DFT-PBEsol gives trigonal Ti$_2$CN (P3m1) a unit-cell volume (Z = 3) of 115.1 Å³ and a volume per atom of 9.590 Å³. SevenNet-0 (machine-learned potential) gives rhombohedral Ir$_3$RuO$_8$ (R-3) a unit cell volume (hexagonal axes, Z = 3) of 358.4 Å³.